Computed values

When BaCa4Cu2N4 (P4/ncc) is calculated with r2SCAN, the isochoric heat capacity (50 K) is 50 J/(mol K), the isochoric heat capacity (100 K) is 123 J/(mol K), the isochoric heat capacity (200 K) is 202 J/(mol K), the isochoric heat capacity (298 K) is 234 J/(mol K), the isochoric heat capacity (600 K) is 263 J/(mol K) and the isochoric heat capacity (1000 K) is 270 J/(mol K).

We ran r2SCAN+rVV10 on In3TeSe3 (R-3) and found that its isochoric heat capacity (50 K) is 84.0 J/(mol K), its isochoric heat capacity (100 K) is 135.8 J/(mol K), its isochoric heat capacity (200 K) is 163.1 J/(mol K), its isochoric heat capacity (298 K) is 169.4 J/(mol K), its isochoric heat capacity (600 K) is 172.9 J/(mol K) and its isochoric heat capacity (1000 K) is 174.3 J/(mol K).

When CaY2Te4 (P2/m, No. 10) is calculated with r2SCAN+rVV10, the isochoric heat capacity (50 K) is 80.5 J/(mol K), the isochoric heat capacity (100 K) is 136.5 J/(mol K), the isochoric heat capacity (200 K) is 163.8 J/(mol K), the isochoric heat capacity (298 K) is 169.4 J/(mol K), the isochoric heat capacity (600 K) is 173.6 J/(mol K) and the isochoric heat capacity (1000 K) is 174.3 J/(mol K).

We ran r2SCAN on PdBe5 (F-43m, No. 216) and found that its isochoric heat capacity (50 K) is 6.6 J/(mol K), its isochoric heat capacity (100 K) is 27.0 J/(mol K), its isochoric heat capacity (200 K) is 73.2 J/(mol K), its isochoric heat capacity (298 K) is 102.0 J/(mol K), its isochoric heat capacity (600 K) is 134.4 J/(mol K) and its isochoric heat capacity (1000 K) is 144.0 J/(mol K).

We ran r2SCAN on V3B2 (P4/mbm, No. 127) and found that its isochoric heat capacity (50 K) is 2.5 J/(mol K), its isochoric heat capacity (100 K) is 22.0 J/(mol K), its isochoric heat capacity (200 K) is 64.5 J/(mol K), its isochoric heat capacity (298 K) is 88.5 J/(mol K), its isochoric heat capacity (600 K) is 113.5 J/(mol K) and its isochoric heat capacity (1000 K) is 120.5 J/(mol K).

We ran r2SCAN on BaSrO2 (R-3m) and found that its isochoric heat capacity (50 K) is 26.4 J/(mol K), its isochoric heat capacity (100 K) is 58.0 J/(mol K), its isochoric heat capacity (200 K) is 84.0 J/(mol K), its isochoric heat capacity (298 K) is 92.0 J/(mol K), its isochoric heat capacity (600 K) is 97.6 J/(mol K) and its isochoric heat capacity (1000 K) is 99.2 J/(mol K).

We ran r2SCAN+U+rVV10 on VO(SeO3)·H2O (P-1) and found that its isochoric heat capacity (50 K) is 22.5 J/(mol K), its isochoric heat capacity (100 K) is 62.1 J/(mol K), its isochoric heat capacity (200 K) is 116.1 J/(mol K), its isochoric heat capacity (298 K) is 146.7 J/(mol K), its isochoric heat capacity (600 K) is 184.5 J/(mol K) and its isochoric heat capacity (1000 K) is 200.7 J/(mol K).

We ran r2SCAN on YCoC (P42/mmc, No. 131) and found that its isochoric heat capacity (50 K) is 12.6 J/(mol K), its isochoric heat capacity (100 K) is 32.1 J/(mol K), its isochoric heat capacity (200 K) is 50.7 J/(mol K), its isochoric heat capacity (298 K) is 60.0 J/(mol K), its isochoric heat capacity (600 K) is 69.9 J/(mol K) and its isochoric heat capacity (1000 K) is 72.9 J/(mol K).

We ran r2SCAN on CaZnOSe (P63mc, No. 186) and found that its isochoric heat capacity (50 K) is 23.6 J/(mol K), its isochoric heat capacity (100 K) is 52.8 J/(mol K), its isochoric heat capacity (200 K) is 79.2 J/(mol K), its isochoric heat capacity (298 K) is 88.8 J/(mol K), its isochoric heat capacity (600 K) is 96.8 J/(mol K) and its isochoric heat capacity (1000 K) is 98.8 J/(mol K).

When Nb4AlC3 MAX phase is calculated with r2SCAN, the isochoric heat capacity (50 K) is 16.0 J/(mol K), the isochoric heat capacity (100 K) is 63.2 J/(mol K), the isochoric heat capacity (200 K) is 121.6 J/(mol K), the isochoric heat capacity (298 K) is 152.8 J/(mol K), the isochoric heat capacity (600 K) is 184.8 J/(mol K) and the isochoric heat capacity (1000 K) is 193.6 J/(mol K). In the lab, it shows a heat capacity of 158 J/(mol K) (Ti4AlN3 type, ceramic, 298 K).

We ran r2SCAN on HgZnS2 (P-4m2, No. 115) and found that its isochoric heat capacity (50 K) is 34.4 J/(mol K), its isochoric heat capacity (100 K) is 59.2 J/(mol K), its isochoric heat capacity (200 K) is 84.4 J/(mol K), its isochoric heat capacity (298 K) is 92.0 J/(mol K), its isochoric heat capacity (600 K) is 97.6 J/(mol K) and its isochoric heat capacity (1000 K) is 99.2 J/(mol K).

We ran r2SCAN on Y2Ti2O5S2 (yttrium titanium oxysulfide) (I4/mmm, No. 139) and found that its isochoric heat capacity (50 K) is 29 J/(mol K), its isochoric heat capacity (100 K) is 96 J/(mol K), its isochoric heat capacity (200 K) is 183 J/(mol K), its isochoric heat capacity (298 K) is 222 J/(mol K), its isochoric heat capacity (600 K) is 258 J/(mol K) and its isochoric heat capacity (1000 K) is 268 J/(mol K).

When alpha-phosphorus(V) nitride (P3N5) (C2/c, No. 15) is calculated with r2SCAN, the isochoric heat capacity (50 K) is 9.6 J/(mol K), the isochoric heat capacity (100 K) is 32.0 J/(mol K), the isochoric heat capacity (200 K) is 75.2 J/(mol K), the isochoric heat capacity (298 K) is 107.2 J/(mol K), the isochoric heat capacity (600 K) is 159.2 J/(mol K) and the isochoric heat capacity (1000 K) is 182.4 J/(mol K). In experiments on P3N5 (phase not stated), the heat capacity is 36 cal/(mol K) (298 K).

When TaFeRuGa (F-43m) is calculated with r2SCAN, the isochoric heat capacity (50 K) is 16.4 J/(mol K), the isochoric heat capacity (100 K) is 53.6 J/(mol K), the isochoric heat capacity (200 K) is 84.0 J/(mol K), the isochoric heat capacity (298 K) is 92.0 J/(mol K), the isochoric heat capacity (600 K) is 97.6 J/(mol K) and the isochoric heat capacity (1000 K) is 99.2 J/(mol K).

We ran r2SCAN+rVV10 on ZnIr2Te4 (Fd-3m, No. 227) and found that its isochoric heat capacity (50 K) is 56.7 J/(mol K), its isochoric heat capacity (100 K) is 121.8 J/(mol K), its isochoric heat capacity (200 K) is 158.2 J/(mol K), its isochoric heat capacity (298 K) is 167.3 J/(mol K), its isochoric heat capacity (600 K) is 172.9 J/(mol K) and its isochoric heat capacity (1000 K) is 173.6 J/(mol K).

When Ba2SnSe2S2 (P21/m) is calculated with r2SCAN+rVV10, the isochoric heat capacity (50 K) is 79.8 J/(mol K), the isochoric heat capacity (100 K) is 125.3 J/(mol K), the isochoric heat capacity (200 K) is 156.8 J/(mol K), the isochoric heat capacity (298 K) is 165.9 J/(mol K), the isochoric heat capacity (600 K) is 172.2 J/(mol K) and the isochoric heat capacity (1000 K) is 173.6 J/(mol K).

When Mg6HfO8 (Fm-3m, No. 225) is calculated with r2SCAN, the isochoric heat capacity (50 K) is 20 J/(mol K), the isochoric heat capacity (100 K) is 86 J/(mol K), the isochoric heat capacity (200 K) is 216 J/(mol K), the isochoric heat capacity (298 K) is 285 J/(mol K), the isochoric heat capacity (600 K) is 348 J/(mol K) and the isochoric heat capacity (1000 K) is 364 J/(mol K).

We ran r2SCAN+rVV10 on PbBi2Po2S2 (R-3m, No. 166) and found that its isochoric heat capacity (50 K) is 100.8 J/(mol K), its isochoric heat capacity (100 K) is 145.6 J/(mol K), its isochoric heat capacity (200 K) is 165.9 J/(mol K), its isochoric heat capacity (298 K) is 170.8 J/(mol K), its isochoric heat capacity (600 K) is 173.6 J/(mol K) and its isochoric heat capacity (1000 K) is 174.3 J/(mol K).

When SrCaCr2O8 (I-4m2, No. 119) is calculated with r2SCAN, the isochoric heat capacity (50 K) is 47 J/(mol K), the isochoric heat capacity (100 K) is 112 J/(mol K), the isochoric heat capacity (200 K) is 182 J/(mol K), the isochoric heat capacity (298 K) is 220 J/(mol K), the isochoric heat capacity (600 K) is 270 J/(mol K) and the isochoric heat capacity (1000 K) is 287 J/(mol K).

When Ba3In2P4 (Pnnm, No. 58) is calculated with r2SCAN+rVV10, the isochoric heat capacity (50 K) is 81.9 J/(mol K), the isochoric heat capacity (100 K) is 149.4 J/(mol K), the isochoric heat capacity (200 K) is 198.0 J/(mol K), the isochoric heat capacity (298 K) is 211.5 J/(mol K), the isochoric heat capacity (600 K) is 221.4 J/(mol K) and the isochoric heat capacity (1000 K) is 223.2 J/(mol K).

We ran r2SCAN on CsCr5Se8 (C2/m, No. 12) and found that its isochoric heat capacity (50 K) is 99 J/(mol K), its isochoric heat capacity (100 K) is 220 J/(mol K), its isochoric heat capacity (200 K) is 305 J/(mol K), its isochoric heat capacity (298 K) is 328 J/(mol K), its isochoric heat capacity (600 K) is 344 J/(mol K) and its isochoric heat capacity (1000 K) is 347 J/(mol K).

We ran r2SCAN on V2S3 (divanadium trisulfide) (P-1, No. 2) and found that its isochoric heat capacity (50 K) is 17.0 J/(mol K), its isochoric heat capacity (100 K) is 53.5 J/(mol K), its isochoric heat capacity (200 K) is 96.0 J/(mol K), its isochoric heat capacity (298 K) is 110.0 J/(mol K), its isochoric heat capacity (600 K) is 121.0 J/(mol K) and its isochoric heat capacity (1000 K) is 123.5 J/(mol K).

We ran r2SCAN+U on monoclinic lanthanum cobalt manganese oxide (La2CoMnO6) and found that its isochoric heat capacity (50 K) is 32 J/(mol K), its isochoric heat capacity (100 K) is 86 J/(mol K), its isochoric heat capacity (200 K) is 163 J/(mol K), its isochoric heat capacity (298 K) is 200 J/(mol K), its isochoric heat capacity (600 K) is 235 J/(mol K) and its isochoric heat capacity (1000 K) is 244 J/(mol K).

When alpha-manganese monoarsenide (MnAs) is calculated with r2SCAN, the isochoric heat capacity (50 K) is 13.4 J/(mol K), the isochoric heat capacity (100 K) is 32.2 J/(mol K), the isochoric heat capacity (200 K) is 44.2 J/(mol K), the isochoric heat capacity (298 K) is 47.2 J/(mol K), the isochoric heat capacity (600 K) is 49.2 J/(mol K) and the isochoric heat capacity (1000 K) is 49.6 J/(mol K). Experimentally, it has a heat capacity of 70.2 J/(mol K) (298.15 K).

When AgAsO4 (C2/c) is calculated with r2SCAN, the isochoric heat capacity (50 K) is 21.6 J/(mol K), the isochoric heat capacity (100 K) is 49.2 J/(mol K), the isochoric heat capacity (200 K) is 85.8 J/(mol K), the isochoric heat capacity (298 K) is 108.0 J/(mol K), the isochoric heat capacity (600 K) is 135.6 J/(mol K) and the isochoric heat capacity (1000 K) is 144.0 J/(mol K).

When Cs2NbI2Br4 (I4/mmm, No. 139) is calculated with r2SCAN+rVV10, the isochoric heat capacity (50 K) is 141.3 J/(mol K), the isochoric heat capacity (100 K) is 190.8 J/(mol K), the isochoric heat capacity (200 K) is 214.2 J/(mol K), the isochoric heat capacity (298 K) is 219.6 J/(mol K), the isochoric heat capacity (600 K) is 223.2 J/(mol K) and the isochoric heat capacity (1000 K) is 224.1 J/(mol K).

When HfGe2 (Cmcm) is calculated with r2SCAN, the isochoric heat capacity (50 K) is 21.9 J/(mol K), the isochoric heat capacity (100 K) is 50.1 J/(mol K), the isochoric heat capacity (200 K) is 66.9 J/(mol K), the isochoric heat capacity (298 K) is 71.1 J/(mol K), the isochoric heat capacity (600 K) is 73.8 J/(mol K) and the isochoric heat capacity (1000 K) is 74.4 J/(mol K).

When Tm6UO12 (R-3, No. 148) is calculated with r2SCAN, the isochoric heat capacity (50 K) is 74 J/(mol K), the isochoric heat capacity (100 K) is 173 J/(mol K), the isochoric heat capacity (200 K) is 310 J/(mol K), the isochoric heat capacity (298 K) is 378 J/(mol K), the isochoric heat capacity (600 K) is 445 J/(mol K) and the isochoric heat capacity (1000 K) is 464 J/(mol K).

When Li3MnO4 (lithium hypomanganate) (Pmn21, No. 31) is calculated with r2SCAN+U, the isochoric heat capacity (50 K) is 12.8 J/(mol K), the isochoric heat capacity (100 K) is 44.8 J/(mol K), the isochoric heat capacity (200 K) is 106.4 J/(mol K), the isochoric heat capacity (298 K) is 141.6 J/(mol K), the isochoric heat capacity (600 K) is 180.8 J/(mol K) and the isochoric heat capacity (1000 K) is 192.0 J/(mol K).

When Cs3BAs2 (C2/c, No. 15) is calculated with r2SCAN+rVV10, the isochoric heat capacity (50 K) is 91.2 J/(mol K), the isochoric heat capacity (100 K) is 114.6 J/(mol K), the isochoric heat capacity (200 K) is 130.8 J/(mol K), the isochoric heat capacity (298 K) is 137.4 J/(mol K), the isochoric heat capacity (600 K) is 145.2 J/(mol K) and the isochoric heat capacity (1000 K) is 147.6 J/(mol K).

We ran r2SCAN+rVV10 on Rb4La3YS8 (R-3m) and found that its isochoric heat capacity (50 K) is 139 J/(mol K), its isochoric heat capacity (100 K) is 270 J/(mol K), its isochoric heat capacity (200 K) is 357 J/(mol K), its isochoric heat capacity (298 K) is 379 J/(mol K), its isochoric heat capacity (600 K) is 394 J/(mol K) and its isochoric heat capacity (1000 K) is 397 J/(mol K).

When BaLaON (Pca21, No. 29) is calculated with r2SCAN, the isochoric heat capacity (50 K) is 28.4 J/(mol K), the isochoric heat capacity (100 K) is 55.2 J/(mol K), the isochoric heat capacity (200 K) is 80.4 J/(mol K), the isochoric heat capacity (298 K) is 89.6 J/(mol K), the isochoric heat capacity (600 K) is 96.8 J/(mol K) and the isochoric heat capacity (1000 K) is 98.8 J/(mol K).